Simulation summary

When BaZn6Ge2 (space group P4/mmm) is calculated with DFT (r2SCAN), the C11 is 136 GPa, the C12 is 17.0 GPa, the C13 is 48.4 GPa, the C33 is 67.6 GPa, the C44 is 42.9 GPa and the C66 is 30.2 GPa.
When La2ScMgO (space group P4/mmm) is calculated with DFT (r2SCAN), the C11 is 100 GPa, the C12 is 2.2 GPa, the C13 is 52.9 GPa, the C33 is 145 GPa, the C44 is 46.7 GPa and the C66 is 17.6 GPa.
We ran r²SCAN+rVV10 on C16H10N4 (space group P-1) and found that its C44 is 20.4 GPa, its C55 is 7.0 GPa, its C66 is 6.5 GPa, its C14 is 1.0 GPa, its C15 is 0.6 GPa and its C16 is -2.1 GPa.
When EuSbO4 (space group P2_1/c) is calculated with DFT (r2SCAN), the C11 is 222 GPa, the C12 is 96.4 GPa, the C13 is 86.6 GPa, the C22 is 295 GPa, the C23 is 109 GPa and the C33 is 305 GPa.